Calculated properties

1. Al2InCsBr8 in No. 148: HSE calculated least direct gap 4.45 eV, calculated band gap with spin-orbit coupling 4.37 eV
2. In2AsP(001) contacted by AuAl2: r2SCAN with HSE06 band edges (remark: this method failed a lab check: a barrier's change between two contacts on one III–V crystal; this method failed a lab check: a barrier's change between two nitrides or other such compounds on Si or Ge) electron barrier -0.331 eV, hole barrier 1.08 eV
3. C12H8CdI2N2 in No. 15: r2SCAN+rVV10 elastic constant (C11) 17.2 GPa, elastic constant (C12) 5.0 GPa, elastic constant (C13) 11.0 GPa, elastic constant (C22) 42.2 GPa, elastic constant (C23) 8.8 GPa, elastic constant (C33) 20.5 GPa
4. GaY3N in No. 221, under uniaxial strain of +1.6% in the [001] direction: HSE volume 21 Å³/atom
5. WAlO4 in No. 2: r2SCAN+U shear modulus 144 GPa, Young's modulus 362 GPa
6. Al3GaPt4Ca2 in No. 115: r²SCAN quadrupole coupling size (Ga) 1.91 MHz, highest NQR line (Ga) 0.956 MHz
7. C2H4N6O in No. 34: r2SCAN+rVV10 shifted to the HSE06 gap refractive index at long wavelengths 1.69, electronic permittivity 2.85, refractive index at 589 nm 1.71, birefringence at long wavelengths 0.127, birefringence at 589 nm 0.137, Abbe number 38
8. NbLa3O7 in No. 63, missing O atom, 16h position, fractional coordinates 0.12, 0.31, 0.53, optimal growth conditions for forming this defect: r2SCAN with HSE06 band edges (remark: further charges may be stable; The perfect crystal gains by a distortion that a defect or a carrier set off in another calculation, so it is probably unstable at 0 K, and these numbers are for the undistorted form) formation energy with Fermi level at valence band top (charge +2) -6.69 eV, formation energy with Fermi level at valence band top (charge +1) -3.06 eV
9. Ni2ZrYP2 in No. 194: r²SCAN electrons per atom (filled shells, Y 4d) 2.2, band centre from the Fermi level (filled shells, Y 4d) -3.01 eV, electrons per atom (filled shells, Zr 4d) 3.1, band centre from the Fermi level (filled shells, Zr 4d) -2.92 eV, electrons per atom (filled shells, Ni 3d) 8.9, band centre from the Fermi level (filled shells, Ni 3d) -2.33 eV
10. In3Sr2 in No. 43: r²SCAN field gradient Vzz (Sr) -0.77 ×10²¹ V/m², field gradient's asymmetry (Sr) 0.85, quadrupole coupling size (Sr) 5.68 MHz, highest NQR line (Sr) 0.889 MHz
11. WSi2(110)/single-layer Bi2Se3: r2SCAN+rVV10 (remark: the sheet didn't stay whole) unrelaxed work of separation 1.188 J/m², spacing 2.516 Å, work function of the contact 4.324 eV
12. Ta3TiMg4N8 in No. 166: r²SCAN bulk modulus 229 GPa